Computed values

Q: What does dielectric-dependent PBE0 give for an In₀.₇Ti₀.₃O₁.₆₅/GaN gate stack (remark: a learned potential made the glass)?
A: The theoretical insulator bandgap E_g is 3.632 eV.

Task: estimate the dielectric-dependent PBE0 result for an AlScO₃/In₂AsP gate stack (remark: a learned potential made the glass; this method failed its lab check).
Answer: theoretical insulator bandgap E_g 6.531 eV

Q: What does dielectric-dependent PBE0 give for a Ho₀.₉Ge₀.₁O₁.₅₅/1L WSe₂ gate stack (remark: a learned potential made the glass; this method failed its lab check; 4f levels left out)?
A: The theoretical insulator bandgap E_g is 5.572 eV.

Task: estimate the dielectric-dependent PBE0 result for amorphous Al0.7Ta0.3O1.54N0.17 on 4H-SiC (remark: a learned potential made the glass).
Answer: theoretical insulator bandgap E_g 6.075 eV

Task: estimate the dielectric-dependent PBE0 result for amorphous Si0.7Sr0.3O1.7 on 4H-SiC (remark: a learned potential made the glass).
Answer: theoretical insulator bandgap E_g 7.923 eV

Task: estimate the dielectric-dependent PBE0 result for a HfTiO₄/InAs gate stack (remark: a learned potential made the glass; this method failed its lab check).
Answer: theoretical insulator bandgap E_g 5.130 eV